Computed values

zinc-blende AlAs [F-43m], at 1.5 GPa by revPBE => electron band mass 0.31 mₑ; vs observed: AlAs (zincblende, F-43m) at ambient pressure: electron mass = 0.35 m_e (300 K)
Ba2 Hf1 O6 Pb1 [#123], under uniaxial strain of +1.2% in the [001] direction by r2SCAN => electron band mass 0.20 mₑ
Ca1 Cd2 P2 [#164] by r2SCAN => electron band mass 0.14 mₑ
S1 Te1 Zn2 [#156] by PBEsol (remark: doubtful: the gap is so narrow that the bands may be inverted) => electron band mass 0.12 mₑ
boron suboxide [#166], -1% equibiaxial strain in (0001) by LAK => electron band mass 0.32 mₑ
magnesium metastannate [#62] by PBE => electron band mass 0.28 mₑ
zinc telluride, (001) in-plane biaxial strain of -3.6%, no out-of-plane cell relaxation by LDA => electron band mass 0.09 mₑ; vs observed: unstrained ZnTe (cubic (Td), F-43m): electron mass = 0.12 m_e (single crystal)
Al5 As2 P3 [#160] by PBEsol => electron band mass 0.32 mₑ
C2 Hf1 Si1 [#160], +2% axial strain along [0001] at fixed cross-section by rSCAN (remark: doubtful) => electron band mass 0.62 mₑ
boron nitride [#216], under uniaxial strain of -1.2% in the [110] direction by WC => electron band mass 0.38 mₑ
B2NP [P-4m2], -1% biaxial strain in the (001) plane by r2SCAN (remark: doubtful) => electron band mass 0.32 mₑ
zinc oxide by WC => electron band mass 0.13 mₑ; vs observed: electron mass = 0.28 m_e (density-of-states)
In1 P1 S4 [#82] by RPBE => electron band mass 0.39 mₑ
Al1 Ga1 O3 [#161] by r2SCAN => electron band mass 0.36 mₑ
rutile magnesium fluoride [#136], under uniaxial strain of +2% in the [001] direction by PBE+D3(BJ) => electron band mass 0.53 mₑ
MgO [Fm-3m] by revPBE+D3(BJ) => electron band mass 0.35 mₑ
Al1 As2 B1 [#115] by WC (remark: doubtful) => electron band mass 0.43 mₑ
Li8 S3 Se1 [#221] by PBEsol => electron band mass 0.39 mₑ
WMoTe4 [P-6m2] by rev-vdW-DF2 => electron band mass 0.47 mₑ
Br1 K1 O3 [#160] by PBEsol => electron band mass 0.65 mₑ
Ca1 Cl1 F1 [#129] by optB88-vdW => electron band mass 0.77 mₑ
calcium sulfide [#225], with the lattice vectors of SrS by r2SCAN => electron band mass 0.50 mₑ
cubic ceria by PBEsol (remark: doubtful) => electron band mass 3.15 mₑ
Ag2 Cl9 Cs3 Pb2 [#64] by r2SCAN => electron band mass 0.57 mₑ
CaMoO4 [I41/amd] by PBEsol => electron band mass 1.14 mₑ
MgCd4Se5 [I-4m2] by PBEsol => electron band mass 0.08 mₑ
LuZn3N3 [P63/mmc] by r2SCAN => electron band mass 0.14 mₑ
Mg1 O2 Zn1 [#123], sheared by +1.5% between the [001] and [100] axes by r2SCAN => electron band mass 0.26 mₑ
fluorite calcium fluoride by LDA => electron band mass 0.55 mₑ
YTaO4 [I-4m2] by PBE (remark: doubtful) => electron band mass 0.49 mₑ
Al2 As1 P1 [#156], periodic 2/2 multilayer by r2SCAN => electron band mass 0.36 mₑ
3C-SiC [F-43m], -2% uniaxial strain along [110] by PBEsol => electron band mass 0.29 mₑ; vs observed: unstrained SiC (zincblende, F-43m): electron mass = 0.31 m_e